First-principles data

CaSeO$_{3}$·6H$_{2}$O in R3 / r²SCAN+rVV10 / distance to the convex hull: 5 meV/atom / cohesive energy: 3.83 eV/atom / crystal density: 2.09 g/cm3
Sc3Al in Pm-3m / r²SCAN / second-order elastic constant C$_{11}$: 112 GPa / second-order elastic constant C$_{12}$: 41.9 GPa / second-order elastic constant C$_{44}$: 54.0 GPa
Y3Co2Zn in P4/mmm / PBEsol+SOC / D(E) averaged from about 0.2 eV below to about 0.2 eV above E$_{F}$: 0.668 states/eV per atom / maximum spin magnetic moment on a single atom: 0.725 μB / maximum magnitude of the site-projected orbital moment: 0.056 μB
Y$_{2}$O$_{2}$Se in I4/mmm / r²SCAN shifted to the HSE06 gap / ordinary-ray index of refraction at a wavelength of 589 nm: 2.52 / index of refraction for c-polarized light (589 nm): 2.26
Mn$_{2}$PdCuSb$_{2}$ in R3m / r²SCAN (remark: metallic, and in good metals electrons carry most of the heat) / bulk-to-shear modulus ratio: 2.67 / longitudinal wave speed c$_{L}$: 4.34 km s⁻¹ / shear-wave speed c$_{s}$: 2.17 km s⁻¹ / average sound speed v$_{avg}$: 2.44 km s⁻¹ / θ$_{Debye}$: 270 K / glass limit of κ$_{lat}$: 0.67 W/m-K
CaCuAs in P-6m2 / HSE06 / computed bandgap energy: 0.00 eV
Y3Pd7Ga4 in C2/m / r²SCAN / width of the hyperbolic region: 0.00 eV / mean ε2 over 800–2500 nm (interband only, no Drude term): 44
Gd$_{3}$BiO$_{7}$ in P-1 / r²SCAN / single-axis rms displacement u$_{rms}$ (Gd, 0 K): 0.031 Å / single-axis rms displacement u$_{rms}$ (Bi, 0 K): 0.026 Å / single-axis rms displacement u$_{rms}$ (O, 0 K): 0.058 Å
Ca3TeSe2 in P-3m1 / r²SCAN+rVV10 / principal component of the electric field gradient at the tellurium site: 5.82 ×10²¹ V/m² / EFG asymmetry parameter η at the Te site: 0.00 / principal component of the electric field gradient at the selenium site: -1.63 ×10²¹ V/m² / EFG asymmetry parameter η at the Se site: 0.00
CrFeRh$_{2}$ in Pmmm / r²SCAN / bulk elastic modulus: 204 GPa
Rh$_{2}$ZnIn in P4/mmm / r²SCAN / principal component of the electric field gradient at the indium site: 0.98 ×10²¹ V/m² / EFG asymmetry parameter η at the In site: 0.00 / In quadrupolar coupling constant C$_{Q}$ (absolute value): 18.2 MHz / position of the highest-frequency peak in the indium NQR spectrum: 3.04 MHz
Sr$_{2}$AlGeP in P2$_{1}$/m / LDA (remark: doubtful: it includes the strain energy of another functional's geometry) / enthalpy of formation: -0.84 eV/atom
IrPt$_{3}$Zn$_{4}$ in P4/mmm / r²SCAN / average Bader charge of Ir: -0.65 e / average Bader charge of Pt: -0.65 e / average Bader charge of Zn: 0.65 e
ordered Mg$_{0.5}$Hg$_{0.5}$S in Pmc2$_{1}$ / r²SCAN / a-axis electron effective mass: 0.20 m_0 / m$_{e}$* along c: 0.21 m_0 / effective mass of electrons along the crystallographic b axis: 0.23 m_0
Cu$_{2}$ZnSnS$_{4}$ in P-42c, positive charge carriers (holes) / r²SCAN + SOC (remark: The undoped crystal's own electrons and holes change the coefficient by 10 μV/K or more up to 10¹⁸ per cm³ at 600 K and up to 10¹⁹ at 900 K, and the second set's often at heavier doping and lower temperature too. Those values, of which some even have their sign reversed, hang on the gap, and on giving electrons and holes the same relaxation time. r2SCAN usually makes a gap too narrow. HSE06 gives these bands a gap of 1.28 eV) / Seebeck coefficient at room temperature and a carrier concentration of 1e+18 cm⁻³: 552 μV K⁻¹ / Seebeck coefficient at room temperature and a carrier concentration of 1e+19 cm⁻³: 360 μV K⁻¹ / Seebeck coefficient at room temperature and a carrier concentration of 1e+20 cm⁻³: 199 μV K⁻¹ / Seebeck coefficient at room temperature and a carrier concentration of 1e+21 cm⁻³: 72 μV K⁻¹
Rb$_{2}$NaU$_{2}$O$_{7}$ in Cmcm / r²SCAN+U / mean Bader basin volume V$_{Bader}$ of Rb: 26.1 Å³ / mean Bader basin volume V$_{Bader}$ of Na: 10.3 Å³ / mean Bader basin volume V$_{Bader}$ of U: 14.8 Å³ / mean Bader basin volume V$_{Bader}$ of O: 16.7 Å³
C$_{14}$H$_{18}$Br$_{2}$N$_{2}$Pd in P-1 / r²SCAN+rVV10 / second-order elastic constant C$_{45}$: -1.4 GPa / second-order elastic constant C$_{46}$: 0.1 GPa / second-order elastic constant C$_{56}$: -0.3 GPa
Ni$_{5}$O$_{8}$ in R-3m, T = 300 K / r²SCAN+U / phonon thermal conductivity (κ$_{ph}$): 30 W/m-K / lattice thermal conductivity κ$_{l}$ in the absence of isotopic disorder: 31 W/m-K / κ$_{L}$ at 100 nm grain size: 16 W/m-K / lattice heat diffusivity: 11 mm²/s / constant-volume heat capacity: 2.80 MJ/(m³ K) / heat-capacity-weighted anharmonic phonon linewidth as a percentage of frequency: 0.66
Cs$_{2}$AlU$_{3}$O$_{12}$ in R-3m / r²SCAN / Al 3p contribution to N(E$_{F}$) in states per eV per Al atom: 0.004 / U 6d contribution to N(E$_{F}$) in states per eV per U atom: 0.010 / U 5f contribution to N(E$_{F}$) in states per eV per U atom: 0.26 / O 2p contribution to N(E$_{F}$) in states per eV per O atom: 0.53
ScBiSb2Te6 in R3m / rVV10 / minimum optical phonon frequency ω$_{min}$ at the Γ point (imaginary modes negative): 18.17 cm^-1
ordered Sn$_{0.5}$Ge$_{0.2}$Si$_{0.3}$ in Imm2, neutral vacant germanium site (site 1 of 2), supercell size: 30 atoms / r²SCAN / D(E) averaged from about 0.4 eV below to about 0.4 eV above E$_{F}$: 0.193 states/eV per atom
ZrIrPdAl in F-43m / r²SCAN / imaginary part of the interband dielectric function at 0.5 eV: 52 / imaginary part of the interband dielectric function at 0.75 eV: 54 / imaginary part of the interband dielectric function at 1 eV: 34 / imaginary part of the interband dielectric function at 1.25 eV: 13 / imaginary part of the interband dielectric function at 1.5 eV: 13 / imaginary part of the interband dielectric function at 2 eV: 10
Ca(BH4)2 in P42/m / r²SCAN / bulk-to-shear modulus ratio: 1.76 / longitudinal wave speed c$_{L}$: 5.45 km s⁻¹ / shear-wave speed c$_{s}$: 3.09 km s⁻¹ / average sound speed v$_{avg}$: 3.44 km s⁻¹ / θ$_{Debye}$: 494 K / glass limit of κ$_{lat}$: 1.5 W/m-K
As$_{2}$SO$_{5}$ in Cm, under 5 GPa / HSE06 / computed direct gap E$_{g}$,dir: 4.146 eV
stannite Cu$_{2}$HgSnSe$_{4}$, T = 300 K / r²SCAN / phonon thermal conductivity (κ$_{ph}$): 1.8 W/m-K / lattice thermal conductivity κ$_{l}$ in the absence of isotopic disorder: 1.8 W/m-K / κ$_{L}$ at 100 nm grain size: 1.0 W/m-K / lattice heat diffusivity: 1.1 mm²/s / constant-volume heat capacity: 1.62 MJ/(m³ K) / heat-capacity-weighted anharmonic phonon linewidth as a percentage of frequency: 5.4
KLuTa6Cl18 in R3 / r²SCAN / principal component of the electric field gradient at the potassium site: -0.048 ×10²¹ V/m² / EFG asymmetry parameter η at the K site: 0.00 / K quadrupolar coupling constant C$_{Q}$ (absolute value): 0.070 MHz / position of the highest-frequency peak in the potassium NQR spectrum: 0.035 MHz / principal component of the electric field gradient at the lutetium site: -1.35 ×10²¹ V/m² / EFG asymmetry parameter η at the Lu site: 0.00
Ta$_{7}$Cr in R-3m / r²SCAN / D(E) averaged from about 0.2 eV below to about 0.2 eV above E$_{F}$: 1.183 states/eV per atom
Sr$_{2}$BiOsO$_{6}$ in C2/m / PBEsol+DMFT at 600 K / magnetic-ion PDOS normalized to the total DOS at the poorer DMFT gap edge (0 when the gap is absent or determined by a wide band): 66 %
Ca2ZnF6 in P21/c, holes / r²SCAN + SOC (remark: The holes are so heavy that they may hop rather than move in bands, which the calculation assumes) / Seebeck coefficient at 900 K and a carrier concentration of 1e+18 cm⁻³: 891 μV K⁻¹ / Seebeck coefficient at 900 K and a carrier concentration of 1e+19 cm⁻³: 692 μV K⁻¹ / Seebeck coefficient at 900 K and a carrier concentration of 1e+20 cm⁻³: 494 μV K⁻¹ / Seebeck coefficient at 900 K and a carrier concentration of 1e+21 cm⁻³: 295 μV K⁻¹
Mo2CrB2 in P4/mbm / PBEsol / bulk elastic modulus: 325 GPa
TiTe4 in P4/mcc / PBEsol + SOC / superconducting Tc (mu* = 0.10): 0.00 K / superconducting Tc (mu* = 0.16): 0.00 K
Mg$_{2}$MnPuO$_{6}$ in R3 / r²SCAN+U / Mn-projected spin moment magnitude from a calculation with spin-orbit coupling: 2.80 μB / Pu-projected spin moment magnitude from a calculation with spin-orbit coupling: 3.32 μB / total m$_{s}$ (with SOC): 6.84 μB per formula unit